First-principles data

PtNi4Al5 (P4/mmm, tetragonal) was studied in MACE-MPA-0 (machine-learned potential), where its unit-cell volume equals 125.1 Å³ and its number of atoms in the cell equals 10.
CrCl2 (Pnnm) was studied in AM05, where its unit-cell volume (Z = 2) equals 146.5 Å³ and its volume per atom equals 24.42 Å³.
Cs2NaCmAt6 (Fm-3m) was studied in r2SCAN+rVV10, where its unit-cell volume equals 1965 Å³ and its number of atoms in the cell equals 40.
Ca3Zn4Ge2 (C2/m, monoclinic) was studied in r2SCAN, where its unit-cell volume (Z = 2) equals 383.9 Å³ and its volume per atom equals 21.33 Å³.